First-principles data

## BaZrN2 in P4/nmm, conduction electrons
r2SCAN with spin–orbit coupling results
peak τ-scaled power factor σS²/τ at 900 K under the constraint abs(S) ≥ 100 μV K⁻¹: 20 ×10¹⁰ W/(m K² s)

## Ba3Zn2As4 in C2/m, p-type transport
r2SCAN with spin–orbit coupling results
remark: The undoped crystal's own electrons and holes change the coefficient by 10 μV/K or more up to 10²⁰ per cm³ at 300 K, up to 10²⁰ at 600 K and up to 10²⁰ at 900 K, and the second set's often at heavier doping and lower temperature too. Those values, of which some even have their sign reversed, hang on the overlap, and on giving electrons and holes the same relaxation time. r2SCAN can close a real gap. HSE06 gives these bands no gap
(PF/τ)_max (300 K): 2.7 ×10¹⁰ W/(m K² s)
(PF/τ)_max (600 K): 2.5 ×10¹⁰ W/(m K² s)
(PF/τ)_max (900 K): 3.2 ×10¹⁰ W/(m K² s)

## Zn4Te3Se in P-43m, holes
r2SCAN with spin–orbit coupling results
(PF/τ)_max (300 K): 5.8 ×10¹⁰ W/(m K² s)
(PF/τ)_max (600 K): 17 ×10¹⁰ W/(m K² s)
(PF/τ)_max (900 K): 35 ×10¹⁰ W/(m K² s)

## ZnGaAlSe4 in I-4, conduction electrons
HSE06 with spin–orbit coupling results
(PF/τ)_max (300 K): 3.5 ×10¹⁰ W/(m K² s)
(PF/τ)_max (600 K): 13 ×10¹⁰ W/(m K² s)
(PF/τ)_max (900 K): 27 ×10¹⁰ W/(m K² s)